Calculated properties

formula & space group & case & method & remark & result \\
\hline
ZrTiPt & Imma & - & r2SCAN meta-GGA & - & shear modulus G 81.9 GPa; modulus of elasticity in tension 212 GPa; ν 0.29; mass per unit volume 10.4 g/cc; B 169 GPa; elastic anisotropy index Aᵁ 0.50 \\
SrCaAl & P4/nmm & - & PET-MAD-S 1.6 (machine-learned potential) & without LO-TO splitting & highest optical phonon frequency at Γ 250 1/cm \\
PbIBr & Pnma & - & r2SCAN+rVV10 & - & shear modulus G 10.6 GPa; modulus of elasticity in tension 26.9 GPa; ν 0.27; mass per unit volume 6.81 g/cc; B 18.9 GPa; elastic anisotropy index Aᵁ 0.82 \\
GaAl3P4 & P-43m & interstitial P & HSE06 hybrid DFT & further charges may be stable & transition level (+1/+3) above Ev 0.13 eV; transition level (+1/+3) below Ec 2.18 eV; transition level (−1/+1) above Ev 1.35 eV; transition level (−1/+1) below Ec 0.97 eV \\
Al0.9375Ga0.0625N/Al0.25Ga0.75N on GaN(0001) & - & - & HSE06 with spin–orbit coupling & - & barrier height for electrons going from Al0.9375Ga0.0625N to Al0.25Ga0.75N -0.954 eV; calculated band gap of Al0.9375Ga0.0625N 4.930 eV; calculated band gap of Al0.25Ga0.75N 3.683 eV \\
InGa7As8 & F-43m & antisite Ga on the In sublattice, at the chemical potential limit most favorable to the defect & r2SCAN with HSE06 band edges & Its formation energy is below zero at every Fermi level, so either the crystal takes up this defect in bulk, or a competing phase that would limit it isn't listed & E_f(q = 0, EF = E_VBM) -0.29 eV \\
Sc(OH)Br2·5H2O & P-1 & - & r2SCAN+rVV10 & - & calculated smallest direct gap 4.65 eV \\
tetragonal GeO2 & - & Si–As defect pair (Si_Ge–As_Ge) & HSE06 hybrid DFT & shallow levels aren't counted & highest stable charge state 1 e; q_min (most negative stable charge) -1 e \\
CaCuTi(PO4)3 & R3c & - & r2SCAN meta-GGA & - & mean atoms-in-molecules (AIM) charge on Ca 1.69 e; mean atoms-in-molecules (AIM) charge on Cu 1.64 e; mean atoms-in-molecules (AIM) charge on Ti 2.46 e; mean atoms-in-molecules (AIM) charge on P 3.90 e; mean atoms-in-molecules (AIM) charge on O -1.46 e \\
Ca2Pt3Sn & R-3m & - & r2SCAN meta-GGA & - & bandwidth of hyperbolic dispersion 0.00 eV; interband ε2 averaged over 800–2500 nm 40 \\
RbPt2Te3 & R-3m & - & r2SCAN+rVV10 & - & DOS effective mass md* of the conduction band 0.60 mₑ; Nc at 300 K 1.2e+19 cm^-3; spacing of the two lowest CBs 0.26 eV; hole effective mass mp* 0.65 mₑ; mdh* 2.7 mₑ; valence-band effective DOS at 300 K 1.1e+20 cm^-3 \\
YPt3P & I4mm & - & DFT (PBEsol) & - & ρ0λ within the basal plane 16.39 10⁻¹⁶ Ω m²; c-axis resistivity scaling figure of merit (ρ0λ) 20.82 10⁻¹⁶ Ω m²; Poisson's ratio (Voigt–Reuss–Hill average) 0.336; longitudinal sound velocity vl (polycrystalline) 4.546 km/s; polycrystalline transverse sound velocity 2.259 km/s; Debye temperature ΘD from the average sound velocity 293.5 K \\
cubic ZrO2(110)/CdZnTe2(112) [zincblende (110)] heterojunction & - & - & r2SCAN+rVV10 with HSE06 band edges & - & barrier height for holes going from ZrO2 to CdZnTe2 -3.05 eV; barrier height for electrons going from CdZnTe2 to ZrO2 0.41 eV \\
YScPt2Ga2 & P-3m1 & - & PBEsol with spin–orbit coupling & - & ħω_p 4.7 eV; rms electron speed at EF 0.58 ×10⁶ m/s; logarithmic moment ωln of the Eliashberg function 7.3 meV; λ-weighted rms phonon frequency √⟨ω²⟩ 12 meV; λ⟨(ħω)²⟩ 92 meV²; energy below which phonons contribute 50% of the EPC constant λ 7.9 meV \\
Zn2FeSbO6 & R3 & at 300 K & r2SCAN+U & - & median free path of the heat carriers 46 nm; κ-weighted median phonon speed 3.3 km/s; thermal-conductivity-weighted median phonon lifetime 12 ps \\
Y2Mn2O7 & Fd-3m & - & HSE06, on the structure from r2SCAN & - & optical permittivity ε_opt 6.10 \\